First-principles data

Calculations on VPtGa in P2_1/m, monoclinic with DFT (r2SCAN) yield a V 3d orbital occupancy per atom of 3.9, a band center ε_3d − EF of occupied V states of -1.72 eV, a Pt 5d orbital occupancy per atom of 8.9, a band center ε_5d − EF of occupied Pt states of -3.85 eV, a Ga 4s orbital occupancy per atom of 1.2 and a band center ε_4s − EF of occupied Ga states of -7.27 eV.
Calculations on CaLaSi2 in Pmc2_1, orthorhombic with DFT (r2SCAN) yield a La 5d orbital occupancy per atom of 2.4, a band center ε_5d − EF of occupied La states of -2.11 eV, a La 4f orbital occupancy per atom of 0.1, a band center ε_4f − EF of occupied La states of -1.75 eV, a Si 3p orbital occupancy per atom of 3.1 and a band center ε_3p − EF of occupied Si states of -2.76 eV.
With r2SCAN+rVV10, we obtain for Ag2CuRhCl6 in P1 an Ag 4d orbital occupancy per atom of 9.9, a centre of gravity of the occupied Ag 4d states with respect to the top of the valence band of -2.31 eV, a Cu 3d orbital occupancy per atom of 9.7, a centre of gravity of the occupied Cu 3d states with respect to the top of the valence band of -0.93 eV, a Rh 4d orbital occupancy per atom of 7.7 and a centre of gravity of the occupied Rh 4d states with respect to the top of the valence band of -2.60 eV.
Calculations on C15H16Br2Cl2O4V in P2/c with r2SCAN+rVV10 yield a V 3d orbital occupancy per atom of 3.5, a centre of gravity of the occupied V 3d states with respect to the top of the valence band of -1.74 eV, a H 1s orbital occupancy per atom of 0.7, a centre of gravity of the occupied H 1s states with respect to the top of the valence band of -6.34 eV, a C 2p orbital occupancy per atom of 2.7 and a centre of gravity of the occupied C 2p states with respect to the top of the valence band of -5.61 eV.
With DFT (r2SCAN), we obtain for MnNi6As in P4/mmm a Mn 3d orbital occupancy per atom of 5.7, a band center ε_3d − EF of occupied Mn states of -2.80 eV, a Ni 3d orbital occupancy per atom of 8.8, a band center ε_3d − EF of occupied Ni states of -2.26 eV, an As 4s orbital occupancy per atom of 1.7 and a band center ε_4s − EF of occupied As states of -12.60 eV.
With DFT (r2SCAN), we obtain for Ca2Ni3SnGe in Pmma, orthorhombic a Ni 3d orbital occupancy per atom of 9.0, a band center ε_3d − EF of occupied Ni states of -1.77 eV, a Sn 5s orbital occupancy per atom of 1.5, a band center ε_5s − EF of occupied Sn states of -8.19 eV, a Sn 5p orbital occupancy per atom of 3.5 and a band center ε_5p − EF of occupied Sn states of -3.24 eV.
Calculations on YScV2O8 in I-4m2 with DFT (r2SCAN) yield an Y 4d orbital occupancy per atom of 1.1, a centre of gravity of the occupied Y 4d states with respect to the top of the valence band of -2.68 eV, a Sc 3d orbital occupancy per atom of 1.1, a centre of gravity of the occupied Sc 3d states with respect to the top of the valence band of -2.57 eV, a V 3d orbital occupancy per atom of 2.9 and a centre of gravity of the occupied V 3d states with respect to the top of the valence band of -3.12 eV.
With DFT (r2SCAN), we obtain for Fe3Rh12Al in P4/mmm, tetragonal a Fe 3d orbital occupancy per atom of 6.4, a band center ε_3d − EF of occupied Fe states of -3.60 eV, a Rh 4d orbital occupancy per atom of 8.3, a band center ε_4d − EF of occupied Rh states of -2.82 eV, an Al 3p orbital occupancy per atom of 2.1 and a band center ε_3p − EF of occupied Al states of -3.96 eV.
Calculations on La3Zn2In in Cmmm, orthorhombic with DFT (r2SCAN) yield a La 5d orbital occupancy per atom of 2.5, a band center ε_5d − EF of occupied La states of -1.56 eV, a La 4f orbital occupancy per atom of 0.1, a band center ε_4f − EF of occupied La states of -0.90 eV, a Zn 3d orbital occupancy per atom of 9.9 and a band center ε_3d − EF of occupied Zn states of -7.13 eV.
Calculations on Sr2Sb2O2Te3 in C2/m, monoclinic with r2SCAN+rVV10 yield a Sb 5s orbital occupancy per atom of 1.7, a centre of gravity of the occupied Sb 5s states with respect to the top of the valence band of -8.77 eV, a Sb 5p orbital occupancy per atom of 2.3, a centre of gravity of the occupied Sb 5p states with respect to the top of the valence band of -4.51 eV, an O 2p orbital occupancy per atom of 5.2 and a centre of gravity of the occupied O 2p states with respect to the top of the valence band of -4.32 eV.
Calculations on SrLaIn2 in P2_1/m, monoclinic with DFT (r2SCAN) yield an In 5p orbital occupancy per atom of 2.5 and a band center ε_5p − EF of occupied In states of -1.29 eV.
With r2SCAN+rVV10, we obtain for UBi (uranium monobismuthide) in R-3m, rhombohedral a U 6d orbital occupancy per atom of 2.3, a U 5f orbital occupancy per atom of 3.0, a band center ε_5f − EF of occupied U states of -0.66 eV, a Bi 6s orbital occupancy per atom of 1.5, a band center ε_6s − EF of occupied Bi states of -10.85 eV and a Bi 6p orbital occupancy per atom of 3.5.